Computed values

We ran r2SCAN meta-GGA on RbTe2Ti [C2/c, #15] and found that its formation enthalpy is -1.07 eV/atom.
We ran r2SCAN meta-GGA on a TaNi2/In2AsP(001) stack and found that its interface energy is 1.01 J m-2.